Simulation summary

crystal  symmetry  functional  result
InGaTeS₂  #36  HSE06+D3(BJ)  unit cell volume 484.0 Å³; number of atoms in the cell 20
Rb₂Se₂  #189  DFT-r2SCAN  unit cell volume 472.9 Å³; number of formula units Z 3
Sr₂Fe₂BiSbN  #8  DFT-PBEsol  cell volume (14 atoms) 302.0 Å³; volume per atom 21.57 Å³
MgW₃N₆  #160  DFT-r2SCAN  cell volume V (hexagonal axes) 287.4 Å³; number of atoms in the cell 30